formula & space group & case & functional & remark & result \\
\hline
Ba4 Br5 Sb1(110) surface & C2/m, no. 12 & 19.0 Å thick film & r²SCAN+D3(BJ) & - & surface EA 2.23 eV \\
In2 O5 Sr2 & - & (100)-oriented film, ca. 14 Å thick, in the ordered crystal's own setting & r2SCAN & - & EA 2.26 eV \\
MgTiN2 & R-3m & (11-26) surface, ending in N over MgTi, from the bulk band edges & HSE06 & - & surface EA 3.70 eV \\
Li3As & P63/mmc & (0001) surface, 11.7 Å film & r2SCAN & - & surface EA 1.57 eV \\
Ba3O2S & P-3m1 & (10-12) surface, ending in Ba over O, from the bulk band edges & HSE06 & - & surface EA 1.27 eV \\
Al1 Ca3 Na3 P4(11-20) surface & P6$_{3}$mc, no. 186 & top layer Na (out of NaCaP), then CaP (out of NaCaP) and NaCaAlP$_{2}$, from the bulk band edges & HSE06 & - & surface EA 0.95 eV \\
InSiTe3 & - & sheet, -3% biaxial strain in its plane & r2SCAN & - & EA 4.18 eV \\
Ca2 Ga1 Te5 Y1(100) surface & Cmc2$_{1}$, no. 36 & top layer Ca2 Ga1 Te5 Y1, then Ca2 Ga1 Te5 Y1, from the bulk band edges & HSE06 & - & surface EA 3.97 eV \\
Co2 O7 P2(010) surface & P2$_{1}$/c, no. 14 & 4.8 Å thick film & HSE06 & not the ground state & surface EA 3.65 eV \\
K3ZnH5 & I4/mcm & (110) surface, ending in half a plane of K2H2 over K, from the bulk band edges & HSE06 & - & surface EA 0.02 eV \\
α-CaSiO$_{3}$(010) surface & C2/c, no. 15 & top layer 2 O, then 2 Si, 4 O, 4 Ca, 4 O, 2 Si, 2 O and Ca$_{4}$Si$_{2}$O$_{10}$, from the bulk band edges & r2SCAN & - & surface EA 1.15 eV \\
Cd1 Pb4 Te5 & - & (100)-oriented film, thickness ≈ 8 Å, indexed as {322} in the underlying cubic cell, Se substituted for the outermost Te & r2SCAN & - & EA 3.98 eV \\
Ca1 Fe1 O2(110) surface & P-42$_{1}$m, no. 113 & top layer a half-occupied layer of Fe, then O, from the bulk band edges & HSE06 & - & surface EA 2.78 eV \\
Cd2 Hg2 Se5 Zn1(1110) surface & I-4m2, no. 119 & top layer Cd2 Hg2 Se5 Zn1, then Cd2 Hg2 Se5 Zn1, from the bulk band edges & r²SCAN+rVV10 & - & surface EA 5.35 eV \\
Ag1 Al2 Cu1 S4(102) surface & I-42m, no. 121 & top layer S, then AgCuAl$_{2}$S$_{2}$, from the bulk band edges & r2SCAN & - & surface EA 3.80 eV \\
La2 Mg1 O6 Ru1(10-11) surface & R-3, no. 148 & top layer Mg, then O, from the bulk band edges & r2SCAN & - & surface EA 1.61 eV \\
Ca1 F5 W1(11-2) surface & C2/c, no. 15 & top layer 2 F, then F, from the bulk band edges & r²SCAN+U & - & surface EA 2.34 eV \\
CuAlSe2 & P42/m & (101) surface, ending in Se over AlSe, from the bulk band edges & HSE06 & - & surface EA 3.13 eV \\
Ge1 Sn1 Te2(100) surface & Pnma, no. 62 & top layer a half-occupied layer of Te, then Ge, Sn, a half-occupied layer of Te, 2 Te, Sn, Ge, Ge, Sn, 2 Te and 2 Te, from the bulk band edges & r²SCAN+rVV10 & - & surface EA 4.53 eV \\
Cd1 O10 Pb6 Te1(011) surface & C222$_{1}$, no. 20 & top layer O (out of CdO), then 2 Pb (out of Pb$_{2}$O$_{2}$), 2 O (out of Pb$_{2}$O$_{2}$), PbO, Cd (out of CdO) and O, from the bulk band edges & r2SCAN & - & surface EA 3.10 eV \\
Mg1 O5 Se2(110) surface & Pbcn, no. 60 & top layer O, then Mg, from the bulk band edges & HSE06 & - & surface EA 2.73 eV \\
CdI2-type CaI2 & P-3m1 & sheet, 4 layers & rVV10 & - & surface EA 3.15 eV \\
K2Mo2O7 & P-1 & (001) surface, ending in O over K, from the bulk band edges & HSE06 & - & surface EA 2.59 eV \\
Ge1 Sb2 Se4(10-110) surface & R-3m, no. 166 & top layer Se, then Sb, from the bulk band edges & HSE06 & - & surface EA 4.15 eV \\